Calculated properties

Task: estimate the r2SCAN+rVV10 with HSE06 band edges result for orthorhombic AlSr$_{3}$P$_{3}$ (Cmce, No. 64).
Answer: p-type doping limit above the VBM 0.02 eV and n-type Fermi-level limit below the conduction band edge -0.17 eV

Q: What does r²SCAN give for orthorhombic BaTeS$_{3}$ (Pnma, No. 62)?
A: The calculated density is 4.12 g/cm^3, the signed distance to the hull of all other phases (positive above) is -44 meV per atom and the crystal binding energy relative to isolated atoms is 3.69 eV/atom.

Q: What does r2SCAN+rVV10 with HSE06 band edges give for Fe on Li's site in Li2Ba2SbAs (P-6m2) (site 1d at 1/3 2/3 0.5, in the growth that favours it most)?
A: The E$_{f}$(q = +1, E$_{F}$ = E$_{VBM}$) is 0.51 eV, the E$_{f}$(q = 0, E$_{F}$ = E$_{VBM}$) is 1.15 eV, the E$_{f}$(q = -1, E$_{F}$ = E$_{VBM}$) is 2.68 eV and the E$_{f}$(q = -2, E$_{F}$ = E$_{VBM}$) is 4.53 eV.

Task: estimate the r2SCAN+rVV10 result for orthorhombic InScZnSe$_{3}$(010) surface (Cmcm, No. 63) (a half-occupied layer of In termination above 2 Se).
Answer: azimuthally averaged tensile surface stress 0.3 N/m

Q: What does r2SCAN+rVV10 with HSE06 band edges give for the tetragonal GeO$_{2}$(100)/Si(100) heterojunction?
A: The VBM of GeO$_{2}$ relative to Si is -3.23 eV and the CBM of GeO$_{2}$ relative to Si is -0.60 eV.

Task: estimate the r²SCAN result for 1T-PtS2 (P-3m1).
Answer: CBM shift per unit temperature at 300 K excluding lattice expansion -0.18 meV/K, fixed-lattice zero-point renormalisation of the conduction band edge -33 meV and CBM renormalization at 300 K without thermal expansion -66 meV

Task: estimate the r2SCAN+rVV10 result for tetragonal La$_{4}$Sb$_{2}$Te (I-42d, No. 122).
Answer: shear modulus 31 GPa and Young's modulus of elasticity 79 GPa

Q: What does r2SCAN shifted to the HSE06 gap give for K2Ac2RhO7 (R-3c)?
A: The real part of the refractive index at 589 nm with the electric field perpendicular to c is 2.56 and the index of refraction for c-polarized light (589 nm) is 3.10.

Q: What does HSE give for a neutral Ga-on-In antisite (site 1 of 2) in In4GaTe3Se2 (C2/m) (30-atom cell, from the pure elements) (remark: doubtful: it includes the strain energy of another functional's geometry)?
A: The E$_{form}$ is 0.19 eV.

Q: What does PET-OMat-S (machine-learned potential) give for orthorhombic Sn$_{3}$Rh$_{2}$IrMn$_{3}$Ti$_{3}$ (Imm2, No. 44)?
A: The average volume per atom is 15.0 A^3/atom.

Task: estimate the r2SCAN+rVV10 result for rhombohedral BiAs$_{3}$ (R-3m, No. 166).
Answer: optical reflectivity R at 450 nm 51 %, optical reflectivity R at 550 nm 50 %, optical reflectivity R at 633 nm 50 % and optical reflectivity R at 650 nm 50 %

Task: estimate the r²SCAN result for tetragonal Sn$_{3}$Pt$_{4}$MgBa$_{2}$ (P-4m2, No. 115).
Answer: CIELAB lightness L* 79, CIELAB a* -2, b* (CIELAB color) 15 and chroma (C*$_{ab}$) 15

Q: What does r2SCAN with spin–orbit coupling give for valence-band holes in rhombohedral InYSe$_{2}$ (R-3m, No. 166) (remark: The undoped crystal's own electrons and holes change the coefficient by 10 μV/K or more up to 10¹⁸ per cm³ at 900 K, and the second set's often at heavier doping and lower temperature too. Those values hang on the gap, and on giving electrons and holes the same relaxation time. r2SCAN usually makes a gap too narrow. HSE06 gives these bands a gap of 1.15 eV)?
A: The Seebeck coefficient S at T = 900 K and doping concentration 1e+18 cm⁻³ is 403 μV K⁻¹, the Seebeck coefficient S at T = 900 K and doping concentration 1e+19 cm⁻³ is 272 μV K⁻¹ and the Seebeck coefficient S at T = 900 K and doping concentration 1e+20 cm⁻³ is 111 μV K⁻¹.

Q: What does r²SCAN give for orthorhombic BiPtCuS$_{3}$(001) surface (P2$_{1}$2$_{1}$2$_{1}$, No. 19) (6.2 Å thick layer)?
A: The E$_{surf}$ is 0.35 J m-2.

Task: estimate the BLYP result for trigonal HfInNaF$_{6}$ (P312, No. 149) ((10-10) biaxial strain, ε = +3%).
Answer: m$_{h}$* (harmonic average over directions) 1.652 m0, energy relative to the unstrained structure 3.020 meV per atom and ⟨σ$_{∥}$⟩ (tension positive) 0.762 GPa

Task: estimate the r²SCAN result for tetragonal La$_{5}$Sr$_{4}$C$_{18}$(110) surface (P4/mmm, No. 123).
Answer: work function 2.31 eV

Q: What does r²SCAN give for Y2CuGaGe2 (Pmm2)?
A: The real part of the relative permittivity at 633 nm is 2.1 and the imaginary part of the relative permittivity at 633 nm is 20.

Q: What does r2SCAN+rVV10 give for monoclinic Al$_{2}$O$_{3}$(100)/Ag(100) (remark: an idealized interface; this method failed its lab check)?
A: The inverse interface capacitance 1/C$_{i}$ (ions frozen) is 2.2 m²/F and the clamped-ion equivalent oxide thickness change ΔEOT is 0.7 angstrom.

Task: estimate the r2SCAN+rVV10 result for Ba2ZnSbAs (P21/m).
Answer: electron effective mass along b 0.26 m0, electron effective mass m* along a direction tilted 15° from the reciprocal axis a* 0.59 m0 and m$_{e}$* (15° from [001]) 0.75 m0

Task: estimate the DFT-LDA result for SrPdO3 (C2/m).
Answer: average volume per atom 12.8 A^3/atom

Task: estimate the r²SCAN result for tetragonal Pd$_{4}$HfMg$_{3}$ (P4/mmm, No. 123).
Answer: DOS at the Fermi level (SOC included) 0.46 per eV per atom

Q: What does r2SCAN with HSE06 band edges give for the $\mathrm{H_{i}}$ defect in triclinic Mo$_{2}$Ag$_{2}$O$_{7}$ (P-1, No. 2) (assuming phase equilibrium with the bulk decomposition products) (remark: further charges may be stable)?
A: The E$_{f}$(q = +1, E$_{F}$ = E$_{VBM}$) is -1.10 eV, the E$_{f}$(q = 0, E$_{F}$ = E$_{VBM}$) is 1.16 eV and the E$_{f}$(q = -1, E$_{F}$ = E$_{VBM}$) is 4.76 eV.

Q: What does r2SCAN with spin–orbit coupling give for valence-band holes in cubic SnSc$_{3}$B (Pm-3m, No. 221) (remark: The undoped crystal's own electrons and holes change the coefficient by 10 μV/K or more up to 10²¹ per cm³ at 300 K, up to 10²¹ at 600 K and up to 10²¹ at 900 K, and the second set's often at heavier doping and lower temperature too. Those values hang on the overlap, and on giving electrons and holes the same relaxation time. r2SCAN can close a real gap. HSE06 gives these bands no gap)?
A: The Seebeck coefficient S at T = 900 K and doping concentration 1e+18 cm⁻³ is 35 μV K⁻¹, the Seebeck coefficient S at T = 900 K and doping concentration 1e+19 cm⁻³ is 35 μV K⁻¹, the Seebeck coefficient S at T = 900 K and doping concentration 1e+20 cm⁻³ is 38 μV K⁻¹ and the Seebeck coefficient S at T = 900 K and doping concentration 1e+21 cm⁻³ is 55 μV K⁻¹.

Q: What does mBEEF give for orthorhombic TaLaN$_{2}$O (Fmmm, No. 69)?
A: The m$_{h}$* (harmonic average over directions) is 0.304 m0.

Q: What does HISS give for tetragonal Pb$_{2}$Cl$_{5}$F (I4mm, No. 107) (remark: doubtful: it includes the strain energy of another functional's geometry)?
A: The E$_{mix}$ (ref. PbF$_{3}$ and PbCl$_{3}$, both Fm-3m) is -6.982 meV per atom.

Q: What does HSE give for monoclinic TaPb$_{2}$TlO$_{6}$ (C2/m, No. 12)?
A: The calculated band gap E$_{g}$ is 2.50 eV.

Q: What does r2SCAN+rVV10 give for triclinic C$_{10}$H$_{5}$F$_{4}$MnO$_{2}$ (P-1, No. 2)?
A: The single-crystal elastic constant C44 is 9.0 GPa, the single-crystal elastic constant C55 is 2.8 GPa, the single-crystal elastic constant C66 is 3.8 GPa, the single-crystal elastic constant C14 is -1.6 GPa, the single-crystal elastic constant C15 is -0.9 GPa and the single-crystal elastic constant C16 is -0.6 GPa.

Task: estimate the r2SCAN+rVV10 result for InGaAs$_{2}$(112) [zincblende (110)]/HgCdTe$_{2}$(100) [zincblende (110)].
Answer: separation work 0.48 J m-2, closest atomic contact across the interface 2.52 angstrom and dipole-induced potential shift at the interface 0.06 eV

Q: What does r²SCAN give for $\mathrm{S_{O}}$-$\mathrm{Zr_{Si}}$ in alpha-quartz SiO$_{2}$ (remark: the host may rearrange around S_O–Zr_Si(+2); S_O(+2) may not be converged; the host may rearrange around S_O(+2))?
A: The pair binding energy for $\mathrm{S_{O}}^{2+}$ + $\mathrm{Zr_{Si}}^{0}$ ⇌ ($\mathrm{S_{O}}$-$\mathrm{Zr_{Si}}$)$^{2+}$ (isolated defects minus complex) is 2.22 eV.

Q: What does r2SCAN+rVV10 give for α-GeS?
A: The mean CLTE (100 K) is 9.3 10⁻⁶/K, the mean CLTE (200 K) is 10.7 10⁻⁶/K, the mean CLTE (300 K) is 11.0 10⁻⁶/K, the mean CLTE (400 K) is 11.2 10⁻⁶/K, the mean CLTE (500 K) is 11.2 10⁻⁶/K and the mean CLTE (700 K) is 11.3 10⁻⁶/K.

Q: What does r2SCAN+rVV10 give for monoclinic TcPbTl$_{2}$Br$_{8}$ (P2/m, No. 10)?
A: The electron effective mass along [10−1] is 2.8 m0 and the electron effective mass along b is 24 m0.

Q: What does MACE-MPA-0 (machine-learned potential) give for Ta6IrRh (Pm-3)?
A: The formation energy is -0.38 eV/atom.